Computed values

DFT-HSE06 gives an oxygen vacancy in Fr2ZrW3O12 (space group C2, monoclinic) (4c lattice site at (0.13, 0.69, 0.69) in reduced coordinates) (remark: further charges may be stable) a (2+/+) defect level above the top of the valence band of 3.62 eV, a (2+/+) defect level below the bottom of the conduction band of 0.76 eV, a (+/0) defect level above the top of the valence band of 3.81 eV and a (+/0) defect level below the bottom of the conduction band of 0.57 eV. r2SCAN+rVV10 gives Cs4SmTb3Se8 (space group R-3m, rhombohedral) an E_form of -2.0 eV per atom.